DFT results

PET-OMAD-S (machine-learned potential) run on BaMgSi (space group P4/nmm, No. 129) finished: volume of the unit cell = 171.4 Å³, number of atoms in the cell = 6
r2SCAN run on Li2TiF6 (space group P42/mnm) finished: unit cell volume = 189.7 Å³, number of formula units Z = 2